Q: What does SG4 give for AlGaAs$_2$ (C2/m, #12)?
A: The unit cell volume is 370.5 Å³ and the number of formula units Z is 4.

Q: What does r2SCAN give for In2PbCl6 (R3)?
A: The unit cell volume (hexagonal axes) is 785.7 Å³ and the number of formula units Z is 3.

Q: What does PBEsol give for Nb$_2$TiN$_3$ (P6$_3$/mmc, #194)?
A: The cell volume V (Z = 2) is 120.9 Å³.

Q: What does PET-OMat-S (machine-learned potential) give for Co$_7$Ti (Fm-3m, #225)?
A: The unit cell volume (Z = 4) is 359.9 Å³ and the volume per atom is 11.25 Å³.

Q: What does PET-OMat-S+D3(BJ) (machine-learned potential) give for C$_{16}$H$_6$F$_4$N$_2$O$_2$ (P2$_1$/c, #14)?
A: The conventional cell volume is 627.0 Å³, the number of formula units Z is 2 and the volume per atom is 10.45 Å³.

Task: estimate the AM05 result for 3C-SiC.
Answer: cell volume V 83.59 Å³, number of atoms in the cell 8 and volume per atom 10.45 Å³

Task: estimate the PET-MAD-S 1.6 (machine-learned potential) result for In2O3 (Pnnm).
Answer: cell volume 178.6 Å³ and number of formula units Z 2

Q: What does HSE06 give for TiHf$_2$SiC$_4$ (P3m1, #156)?
A: The unit-cell volume is 110.3 Å³ and the number of atoms in the cell is 8.

Task: estimate the PBEsol result for thortveitite-type In$_2$Ge$_2$O$_7$.
Answer: unit cell volume (22 atoms) 286.5 Å³ and volume per atom 13.02 Å³

Task: estimate the optPBE-vdW result for LiHf (P4/nmm, #129).
Answer: cell volume 84.33 Å³ and number of formula units Z 2

Q: What does MACE-MPA-0 (machine-learned potential) give for Mo4Rh (R-3m)?
A: The unit cell volume (hexagonal axes) is 230.1 Å³ and the number of atoms in the cell is 15.

Task: estimate the PBE+D3(BJ) result for PbSrPI (Pmm2, #25).
Answer: volume of the conventional unit cell 172.8 Å³ and number of formula units Z 1

Task: estimate the PBEsol result for V$_4$W$_2$NbTa$_2$ (C2/m, #12).
Answer: cell volume 272.3 Å³, number of formula units Z 2 and volume per atom 15.13 Å³

Q: What does r2SCAN give for AuTi$_4$Hf$_2$Sb (Pm, #6)?
A: The volume of the conventional unit cell is 146.4 Å³, the number of atoms in the cell is 8 and the volume per atom is 18.29 Å³.

Task: estimate the PBEsol result for In$_4$BiNi (P4/mmm, #123).
Answer: unit cell volume 148.9 Å³, number of formula units Z 1 and volume per atom 24.81 Å³

Task: estimate the r2SCAN+rVV10 result for IrAgS$_2$ (P2$_1$/m, #11).
Answer: volume of the conventional unit cell 154.9 Å³, number of atoms in the cell 8 and volume per atom 19.36 Å³

Task: estimate the PBEsol result for Heusler InCu$_2$Er.
Answer: unit cell volume 272.8 Å³ and number of atoms in the cell 16

Q: What does r2SCAN+D3(BJ) give for InTe (R3m, #160)?
A: The unit cell volume (hexagonal axes) is 431.7 Å³, the number of formula units Z is 6 and the volume per atom is 35.97 Å³.

Q: What does MACE-MPA-0 (machine-learned potential) give for Hf$_2$GeSiO$_8$ (I-4m2, #119)?
A: The cell volume is 274.6 Å³, the number of formula units Z is 2 and the volume per atom is 11.44 Å³.

Q: What does r2SCAN+rVV10 give for Sn$_2$K$_2$Se$_5$ (C2/c, #15)?
A: The cell volume V is 1067 Å³ and the number of formula units Z is 4.

Task: estimate the r2SCAN+rVV10 result for Si$_3$H$_2$Se (C2/m, #12).
Answer: unit cell volume 478.6 Å³ and number of formula units Z 4

Q: What does r2SCAN give for V$_{11}$Ta$_2$ (R-3m, #166)?
A: The conventional cell volume (hexagonal axes, Z = 3) is 565.9 Å³.

Task: estimate the PBE result for GaBAs$_2$ (P-4m2, #115).
Answer: volume of the conventional unit cell (Z = 1) 73.92 Å³

Task: estimate the r2SCAN+rVV10 result for PtTe$_2$Br (C2/m, #12).
Answer: conventional cell volume (Z = 2) 208.7 Å³ and volume per atom 26.09 Å³